Computed values

Crystal	Space group	Method	Result
RbCsSi4O9	No. 173	r2SCAN meta-GGA	unit cell volume 387.6 Å³; number of formula units Z 2
Rh6Ni5	P-1	MACE-MPA-0 (machine-learned potential)	unit cell volume (Z = 1) 142.3 Å³